- Ir₂Si (No. 62), dilute-limit P incorporation: r2SCAN heat of solution of P -0.69 eV, heat of solution of P at saturation 0.76 eV, change of volume by one atom of P 0.3 Å³